First-principles data

Calculations on Li3LaSb2 (P-3m1, No. 164) with hybrid DFT (HSE06) yield a computed minimum direct band gap of 1.11 eV, a mass per unit volume of 4.87 g/cc and an energy relative to the most stable decomposition products of -34 meV atom⁻¹.
With r²SCAN + SOC, we obtain for BiAl2S4 (P4/nnc, No. 126) an intrinsic Seebeck coefficient along the c axis at 900 K of 616 uV/K.
With TASK, we obtain for Ga2AlAsTe3 (P1, No. 1) a computed smallest vertical gap minus fundamental gap at the TASK level of 0.24 eV.
With r²SCAN with HSE06 band edges, we obtain for the N(O) defect in cubic double perovskite Ba2ScTaO6 a charge-state transition level (+/0) referenced to the VBM of 1.44 eV, a donor ionization energy (+/0) of 3.22 eV, an acceptor ionization energy (0/-) of 1.83 eV and a charge-state transition level (0/-) under the CBM of 2.82 eV.
Calculations on Ir8Cu (I4/mmm, No. 139) with PBEsol+DMFT yield a maximum long-time d-shell magnetic moment in the paramagnetic phase of 0.013 Bohr magnetons, a maximum instantaneous local moment of a d shell of 0.408 Bohr magnetons and a quasiparticle mass renormalization of 1.001.
With r²SCAN+U, we obtain for Na2MnOsO6 (I4/m) an average QTAIM charge of Na of 0.90 e, an average QTAIM charge of Mn of 1.87 e, an average QTAIM charge of Os of 2.78 e and an average QTAIM charge of O of -1.07 e.
Calculations on CuAu-type NiPt with MACE-MPA-0 (machine-learned potential) yield an atomic volume of 13 Å3/atom.
With r²SCAN+rVV10, we obtain for Hg2SiF5 (Cm) a bulk modulus K of 23 GPa.
With hybrid DFT (HSE06), we obtain for C12H14N2O3S (P-1, No. 2) a computed band-gap energy of 4.2 eV.
With r²SCAN+rVV10 with HSE06 band edges, we obtain for a Cu2HgSiTe4(001) [I-42m]/AcOBr(001) [P4/nmm] junction an Ev(Cu2HgSiTe4) - Ev(AcOBr) of 2.75 eV and an Ec(Cu2HgSiTe4) - Ec(AcOBr) of -1.74 eV.
With DFT (r2SCAN), we obtain for NaLa12Sn2VO24 (P1, No. 1) a formation energy of -3.3 eV per atom.
Calculations on holes in Ba3SiO (Imma, No. 74) with r²SCAN + SOC (remark: The undoped crystal's own electrons and holes change the coefficient by 10 μV/K or more up to 10¹⁸ per cm³ at 300 K, up to 10¹⁹ at 600 K and up to 10²⁰ at 900 K, and the second set's often at heavier doping and lower temperature too. Those values hang on the gap, and on giving electrons and holes the same relaxation time. r2SCAN usually makes a gap too narrow. HSE06 gives these bands a gap of 0.34 eV) yield a highest power factor normalised by the relaxation time at 300 K of 8.9 ×10¹⁰ W/(m K² s), a highest power factor normalised by the relaxation time at 600 K of 31 ×10¹⁰ W/(m K² s) and a highest power factor normalised by the relaxation time at 900 K of 56 ×10¹⁰ W/(m K² s).